formula	space group	functional	remark	result
GdB₆	Pm-3m, no. 221	r2SCANh	-	cell volume V (7 atoms) 68.67 Å³
C₃Hf₃N₈	Imm2, no. 44	PET-OMAD-S (machine-learned potential)	-	volume of the unit cell (Z = 2) 282.4 Å³
Sr2InAlO5	Pnma	r²SCAN	-	unit cell volume (Z = 4) 521.6 Å³
hexagonal LiZnSb	-	PET-OMAD-S (machine-learned potential)	-	cell volume V (6 atoms) 118.5 Å³
Ba₂Mg₃Ag₂	C2/m, no. 12	r²SCAN	-	cell volume 426.7 Å³; number of formula units Z 2
Cd₃Y₂Al₃	P-6m2, no. 187	PW91	-	conventional cell volume 198.1 Å³; number of atoms in the cell 8
Ac₂CuO₄	I4/mmm, no. 139	r²SCAN	-	unit cell volume 204.1 Å³; number of atoms in the cell 14
WMoN₂	P-6m2, no. 187	PBE	-	cell volume 81.34 Å³; number of formula units Z 2
W3Mo2	Fmmm	PBE	-	unit cell volume 320.5 Å³; number of formula units Z 4
BaPtAu₄	Cmmm, no. 65	SCAN+rVV10	-	volume of the conventional unit cell (12 atoms) 248.8 Å³
TiNbGeC	P-3m1, no. 164	HSE06	-	unit cell volume (8 atoms) 109.1 Å³
AgNbO3	R3c	BLYP	-	unit cell volume (hexagonal axes) 395.5 Å³; number of atoms in the cell 30
LaHg₂	P6/mmm, no. 191	PBE	-	unit cell volume (Z = 1) 81.26 Å³
Ag3VS4	P-43m	r2SCAN+rVV10	-	unit cell volume 207.7 Å³; number of atoms in the cell 8
SrMnO₃	Pm-3m, no. 221	SevenNet-0 (machine-learned potential)	not the ground state	cell volume 58.26 Å³; number of formula units Z 1
NaLuS₂	R-3m, no. 166	r2SCAN+D3	-	volume of the unit cell (hexagonal axes, 12 atoms) 253.4 Å³